DFT results

[r2SCAN+rVV10] VPtTe4 (P2/m) (remark: other calculations of this phase find no net moment): magnetic moment = 1.80 μB/formula unit
[vdW-DF3-opt2] Li2(NH3)Te (P3m1): net magnetic moment = 0.00 μB per formula unit